Computed values

Ga2Al3PSb2As2 (C2) / TASK / m_h* (harmonic average over directions) 0.249 m_e
chromium antimonate (I-4m2), 121Sb Mössbauer spectrum / r2SCAN meta-GGA / Sb IS vs. InSb 7.73 mm/s / Sb quadrupole coupling constant 6.64 mm/s / zz component of the Sb electric-field-gradient tensor in its principal axis system -15.1 ×10²¹ V/m² / EFG asymmetry (Sb) 0.00
LiNiCoF6 (P4_2nm) / r²SCAN+U / basal-plane hole effective mass 9.6 m_e / hole mass parallel to the c-axis 10 m_e
CaAu8Sn3 (R3m) / r2SCAN meta-GGA / ħω_p (intraband, unscreened) 3.14 eV / minimum unscreened plasma energy over polarizations 3.01 eV / first (lowest) plasmon energy 11.63 eV / quasi-static Q_LSPR (−ε_1/ε_2) at 633 nm 0.37 / solar absorptivity of the opaque material 34 % / daylight transmission at 10 nm thickness 22 %
SrCa8Bi6 (R-3) / r²SCAN+rVV10 / electron DOS mass m_de 1.8 m_e / effective density of states for electrons at T = 300 K 6.2e+19 per cm³ / spacing of the two lowest CBs 0.08 eV / hole effective mass m_h* 0.39 m_e / hole DOS mass m_dh 0.73 m_e / VB effective density of states at 300 K 1.6e+19 per cm³
La3NiInS7 (P6_3) / r²SCAN and HSE06 (remark: signs depend on the cell's orientation) / piezoelectric strain constant d14 -1.5 pC/N / piezoelectric strain constant d15 1.7 pC/N / piezoelectric strain constant d31 7.3 pC/N / piezoelectric strain constant d33 -20.5 pC/N
AgTe2 (Pa-3) / Boltzmann equation in r²SCAN / relative coherence contribution to the lattice thermal conductivity at 300 K (BTE, r2SCAN) 20.00 % / ⟨Γ/ω⟩ (phonon BTE, r2SCAN, 300 K) 7.00 %
CaMnSi (P4/nmm) / r2SCAN meta-GGA / ⟨μ_spin(Mn)⟩ including induced moments 4.31 Bohr magnetons
Mg3Zn3S4Te2 (P3m1) / MACE-MPA-0 (machine-learned potential) / lowest optical-branch frequency at the BZ center (negative for an imaginary mode) 17.05 cm⁻¹
Mn3Ge2 (R-3m) / r2SCAN meta-GGA / elastic stiffness C11 171 GPa / elastic stiffness C12 24.6 GPa / elastic stiffness C13 21.0 GPa / elastic stiffness C33 176 GPa / elastic stiffness C44 65.3 GPa / elastic stiffness C14 -8.8 GPa
C14H16N2NiO6 (P2_1/c) / r²SCAN+rVV10 / shortest H–O bond length 0.98 angstrom / shortest H–C bond length 1.08 angstrom / shortest C–O bond length 1.26 angstrom / shortest N–C bond length 1.34 angstrom / shortest Ni–O bond length 2.05 angstrom
a-Si19.1Zn9.9Al9.2O61.8 / r²SCAN+rVV10 (remark: a learned potential made the glass) / ρ 3.128 g/cm3 / elastic modulus (E) 79.595 GPa / avg. CN of cations 4.075 / average nearest-neighbor bond length 1.757 angstrom / formation energy E_f -2.733 eV per atom
Na3Ca3InP4 (P63mc) / r²SCAN + spin-orbit coupling / spin-splitting energy ΔE (VB) 0.00 meV / CB spin splitting 0.00 meV
rutile GeO2 (P42/mnm), Sb on Ge's site next to a vacancy of O / r2SCAN meta-GGA / lowest energy found relative to the nearest-neighbour configuration for defects 3.35 Å apart in charge state +3 -0.91 eV / lowest energy found relative to the nearest-neighbour configuration for defects 3.45 Å apart in charge state +3 -0.97 eV / lowest energy found relative to the nearest-neighbour configuration for defects 3.93 Å apart in charge state +3 -0.99 eV / lowest energy found relative to the nearest-neighbour configuration for defects 4.33 Å apart in charge state +3 -0.80 eV / lowest energy found relative to the nearest-neighbour configuration for defects 4.41 Å apart in charge state +3 -1.03 eV
MgSc2GeN4 (I-42m) / r2SCAN meta-GGA / calculated VBM–CBM gap 3.17 eV
TiNbMo14 (Cmmm) / r2SCAN meta-GGA / unit-cell parameter a 6.314 angstrom / unit cell dimension b 8.925 angstrom / c 8.947 angstrom